Calculated properties

Calculations on WMo₃Se₈ (space group P6̄m2, hexagonal) with r2SCAN+D3(BJ) yield a cell volume of 245.8 Å³ and a number of formula units Z of 1.

Calculations on cubic CsO₄Cl (space group F4̄3m, cubic) with r2SCAN yield a unit cell volume of 484.8 Å³, a number of atoms in the cell of 24 and a volume per atom of 20.20 Å³.

Calculations on thortveitite-type Sc2Ge2O7 (space group C2/m) with r2SCAN yield a unit cell volume of 276.2 Å³, a number of atoms in the cell of 22 and a volume per atom of 12.55 Å³.

Calculations on Ba₈Ru₇O₂₄ (space group R3̄m, rhombohedral) with r2SCAN yield a cell volume (hexagonal axes, 117 atoms) of 1604 Å³ and a volume per atom of 13.71 Å³.

With r2SCAN, we obtain for Hf₂ZnSb (space group P2₁/m, monoclinic) a conventional cell volume of 159.9 Å³ and a number of atoms in the cell of 8.

Calculations on Co₆ZrSiGe₅ (space group P6mm, hexagonal) with MACE-MPA-0 (machine-learned potential) yield a conventional cell volume of 170.8 Å³ and a number of formula units Z of 1.

With LDA, we obtain for RuCoSi4 (space group R-3m) a unit cell volume (hexagonal axes, Z = 3) of 241.8 Å³.

Calculations on AgLi2LaP2 (space group P-3m1) with PET-OMat-S+D3(BJ) (machine-learned potential) yield a conventional cell volume (Z = 1) of 103.6 Å³ and a volume per atom of 17.26 Å³.